Computed values

According to GGA-PBEsol, monoclinic Pb4Hg2Se2TeS3 (space group C2, monoclinic) has a lowest optical phonon at the zone centre (negative if imaginary) of -45.39 cm⁻¹.
According to r²SCAN+rVV10, rhombohedral Rb6ZnBr8 (space group R-3, rhombohedral) has an electron effective mass of 0.60 electron masses.
According to r2SCAN meta-GGA, orthorhombic La3Ga3Al8 (space group Immm, orthorhombic) has an electrons per atom (filled shells, Ga 4p) of 2.0, a band centre from the Fermi level (filled shells, Ga 4p) of -3.34 eV, an electrons per atom (filled shells, Al 3p) of 2.0 and a band centre from the Fermi level (filled shells, Al 3p) of -3.28 eV.
At the r²SCAN+rVV10 shifted to the HSE06 gap level, C18H17NO (space group P-1) shows an onset of direct absorption at 1 per μm of 4.38 eV, a computed onset above band gap of 0.06 eV, an onset of direct absorption at 10 per μm of 4.40 eV, a direct absorption at 589 nm of 0.00 per μm and an efficiency of an ideal solar cell 0.5 μm thick by direct absorption of 0.0 %.
According to HSE06 hybrid DFT, Ca3Mn2O8 (space group R-3m) has a sizes of the largest moments within atomic spheres (Mn) of 1.53 μB.
At the r²SCAN with HSE06 band edges level, Ge vacancy in Dy3CuGeSe7 (space group P63) (remark: further charges may be stable) shows a zero phonon line (electron capture at charge +1) of 1.14 eV, a relaxation energy (electron capture at charge +1) of 0.44 eV, a mean phonon energy (electron capture at charge +1) of 15 meV, a lower bound on the Huang Rhys factor (electron capture at charge +1) of 29.7, a classical barrier to nonradiative capture (electron capture at charge +1) of 0.28 eV and an emission peak if radiative (electron capture at charge +1) of 0.70 eV.
At the r²SCAN+rVV10 level, the 413 MAX phase AlTi4N3 (0001)/emplectite BiCuS2 (001) interface (remark: this method failed a lab check: work of separation) shows a work of separation of 3.38 J/m².
At the r²SCAN+U level, the (-111) facet of triclinic FeNbF6 (space group P-1, triclinic) (outermost layer F, subsurface 2 F, from the bulk band edges) shows a surface electron affinity of 4.51 eV.